First-principles data

When In4Bi3SbS4 [P1] is calculated with rVV10, the unit cell volume (Z = 1) is 366.5 Å³.
When yttrium palladium arsenide (YPd2As2) [P-3m1] is calculated with HSE, the unit cell volume is 97.28 Å³, the number of formula units Z is 1 and the volume per atom is 19.46 Å³.
We ran optB86b-vdW on BiGaSO6 [P312] and found that its volume of the conventional unit cell (Z = 1) is 102.8 Å³ and its volume per atom is 11.42 Å³.
We ran r²SCAN on TaAu5 [P4/mmm] and found that its volume of the unit cell (Z = 1) is 104.9 Å³ and its volume per atom is 17.48 Å³.
When Na3Sc2TcO6 [C2/m] is calculated with r²SCAN, the conventional cell volume is 273.4 Å³ and the number of formula units Z is 2.
We ran r²SCAN on 2H-LiTaSe2 [P6_3/mmc] and found that its volume of the unit cell is 145.0 Å³, its number of atoms in the cell is 8 and its volume per atom is 18.13 Å³.
We ran GGA-PBEsol on intermetallic YNi4Sn [Cmmm] and found that its volume of the unit cell is 177.0 Å³, its number of formula units Z is 2 and its volume per atom is 14.75 Å³.
When tantalum vanadium oxide (TaVO5) [Pm] is calculated with PET-MAD-S 1.6 (machine-learned potential), the unit-cell volume (7 atoms) is 87.05 Å³.